{"compound": "ordered Hf₀.₅Zr₀.₅Co", "space_group": "No. 225", "method": "r²SCAN", "mean Bader charge (Hf) [e]": 1.33, "mean Bader charge (Zr) [e]": 1.39, "mean Bader charge (Co) [e]": -1.36}
{"compound": "MgRuIr₂Ga₄", "space_group": "No. 166", "method": "r²SCAN", "mean Bader charge (Mg) [e]": 1.64, "mean Bader charge (Ru) [e]": -0.47, "mean Bader charge (Ir) [e]": -1.54, "mean Bader charge (Ga) [e]": 0.48}
{"compound": "Sc₂Ti₂BiSb", "space_group": "No. 107", "method": "r²SCAN", "mean Bader charge (Sc) [e]": 1.41, "mean Bader charge (Ti) [e]": 0.57, "mean Bader charge (Bi) [e]": -1.92, "mean Bader charge (Sb) [e]": -2.04}
{"compound": "Ti₂Pt₈Si", "space_group": "No. 71", "method": "r²SCAN", "mean Bader charge (Ti) [e]": 1.69, "mean Bader charge (Pt) [e]": -0.65, "mean Bader charge (Si) [e]": 1.81}
{"compound": "Ba6Ge2NF", "space_group": "P21/c", "method": "r2SCAN+rVV10", "mean Bader charge (Ba) [e]": 1.17, "mean Bader charge (Ge) [e]": -2.15, "mean Bader charge (N) [e]": -1.85, "mean Bader charge (F) [e]": -0.90}
{"compound": "Mg₃IrAg", "space_group": "No. 63", "method": "r²SCAN", "mean Bader charge (Mg) [e]": 1.52, "mean Bader charge (Ir) [e]": -3.12, "mean Bader charge (Ag) [e]": -1.43}
{"compound": "RhPt₆Cu", "space_group": "No. 123", "method": "r²SCAN", "mean Bader charge (Rh) [e]": 0.34, "mean Bader charge (Pt) [e]": -0.14, "mean Bader charge (Cu) [e]": 0.48}
{"compound": "BiTaTe₂", "space_group": "No. 1", "method": "r2SCAN+rVV10", "mean Bader charge (Bi) [e]": 0.21, "mean Bader charge (Ta) [e]": 1.06, "mean Bader charge (Te) [e]": -0.64}
{"compound": "Ni2PtCu", "space_group": "Cmmm", "method": "r²SCAN", "mean Bader charge (Ni) [e]": 0.20, "mean Bader charge (Pt) [e]": -0.58, "mean Bader charge (Cu) [e]": 0.17}
{"compound": "Ti₂MnCoRh₂Ga₂", "space_group": "No. 115", "method": "r²SCAN", "mean Bader charge (Ti) [e]": 1.38, "mean Bader charge (Mn) [e]": 0.20, "mean Bader charge (Co) [e]": -0.31, "mean Bader charge (Rh) [e]": -1.34, "mean Bader charge (Ga) [e]": 0.02}
{"compound": "Y₆InSi₂Se₃", "space_group": "No. 12", "method": "r2SCAN+rVV10", "mean Bader charge (Y) [e]": 1.70, "mean Bader charge (In) [e]": -1.56, "mean Bader charge (Si) [e]": -2.08, "mean Bader charge (Se) [e]": -1.50}
{"compound": "TaMoIr₂", "space_group": "No. 139", "method": "r²SCAN", "mean Bader charge (Ta) [e]": 1.43, "mean Bader charge (Mo) [e]": 0.70, "mean Bader charge (Ir) [e]": -1.06}
{"compound": "Ti₃VIn₂N₂", "space_group": "No. 156", "method": "r²SCAN", "mean Bader charge (Ti) [e]": 1.41, "mean Bader charge (V) [e]": 1.15, "mean Bader charge (In) [e]": -0.80, "mean Bader charge (N) [e]": -1.90}
{"compound": "LaAu₂ZnGe", "space_group": "No. 119", "method": "r²SCAN", "mean Bader charge (La) [e]": 1.69, "mean Bader charge (Au) [e]": -1.05, "mean Bader charge (Zn) [e]": 0.33, "mean Bader charge (Ge) [e]": 0.09}
{"compound": "Sr₂MgSn", "space_group": "No. 225", "method": "r²SCAN", "mean Bader charge (Sr) [e]": 1.24, "mean Bader charge (Mg) [e]": -0.39, "mean Bader charge (Sn) [e]": -2.09}
{"compound": "BaPdPtGa₂", "space_group": "No. 119", "method": "r²SCAN", "mean Bader charge (Ba) [e]": 1.30, "mean Bader charge (Pd) [e]": -0.59, "mean Bader charge (Pt) [e]": -1.08, "mean Bader charge (Ga) [e]": 0.19}
{"compound": "Gd₂Ti₄O₁₁", "space_group": "No. 15", "method": "r²SCAN", "mean Bader charge (Gd) [e]": 2.24, "mean Bader charge (Ti) [e]": 2.30, "mean Bader charge (O) [e]": -1.25}
{"compound": "MgGa₅", "space_group": "No. 8", "method": "r²SCAN", "mean Bader charge (Mg) [e]": 1.53, "mean Bader charge (Ga) [e]": -0.31}
{"compound": "ordered SrGe₀.₇₅Si₀.₂₅", "space_group": "No. 25", "method": "r²SCAN", "mean Bader charge (Sr) [e]": 1.30, "mean Bader charge (Ge) [e]": -1.32, "mean Bader charge (Si) [e]": -1.25}
{"compound": "alpha-RhBi₄", "method": "r2SCAN+rVV10", "mean Bader charge (Rh) [e]": -0.65, "mean Bader charge (Bi) [e]": 0.16}
{"compound": "PbHgF₆", "space_group": "No. 148", "method": "r²SCAN", "mean Bader charge (Pb) [e]": 2.51, "mean Bader charge (Hg) [e]": 1.43, "mean Bader charge (F) [e]": -0.66}
{"compound": "La₅Sn₃", "space_group": "No. 140", "method": "r²SCAN", "mean Bader charge (La) [e]": 1.09, "mean Bader charge (Sn) [e]": -1.82}
{"compound": "Sc₆RhCu₂", "space_group": "No. 71", "method": "r²SCAN", "mean Bader charge (Sc) [e]": 1.20, "mean Bader charge (Rh) [e]": -3.12, "mean Bader charge (Cu) [e]": -1.77}
{"compound": "CdPtBr₅", "space_group": "No. 15", "method": "r2SCAN+rVV10", "mean Bader charge (Cd) [e]": 1.06, "mean Bader charge (Pt) [e]": 0.54, "mean Bader charge (Br) [e]": -0.32}
{"compound": "Y₃Si₅ON₉", "space_group": "No. 57", "method": "r²SCAN", "mean Bader charge (Y) [e]": 2.16, "mean Bader charge (Si) [e]": 3.19, "mean Bader charge (O) [e]": -1.62, "mean Bader charge (N) [e]": -2.31}
{"compound": "ordered Mg₀.₂Zn₀.₈O", "space_group": "No. 156", "method": "r²SCAN", "mean Bader charge (Mg) [e]": 1.73, "mean Bader charge (Zn) [e]": 1.28, "mean Bader charge (O) [e]": -1.37}
{"compound": "dichromium pentoxide", "space_group": "No. 63", "method": "r2SCAN+U+rVV10", "mean Bader charge (Cr) [e]": 2.14, "mean Bader charge (O) [e]": -0.86}
{"compound": "RbBiGeS₄", "space_group": "No. 14", "method": "r2SCAN+rVV10", "mean Bader charge (Rb) [e]": 0.84, "mean Bader charge (Bi) [e]": 1.42, "mean Bader charge (Ge) [e]": 1.41, "mean Bader charge (S) [e]": -0.92}
{"compound": "La₅PdSe₄", "space_group": "No. 139", "method": "r2SCAN+rVV10", "mean Bader charge (La) [e]": 1.53, "mean Bader charge (Pd) [e]": -1.62, "mean Bader charge (Se) [e]": -1.51}
{"compound": "TiMo₆", "space_group": "No. 166", "method": "r²SCAN", "mean Bader charge (Ti) [e]": 1.21, "mean Bader charge (Mo) [e]": -0.20}
{"compound": "dipotassium sodium citrate", "space_group": "No. 2", "method": "r2SCAN+rVV10", "mean Bader charge (K) [e]": 0.88, "mean Bader charge (Na) [e]": 0.89, "mean Bader charge (H) [e]": 0.16, "mean Bader charge (C) [e]": 0.94, "mean Bader charge (O) [e]": -1.30}
{"compound": "La₂Ni₃RuGa₄", "space_group": "No. 115", "method": "r²SCAN", "mean Bader charge (La) [e]": 1.53, "mean Bader charge (Ni) [e]": -0.63, "mean Bader charge (Ru) [e]": -0.81, "mean Bader charge (Ga) [e]": -0.09}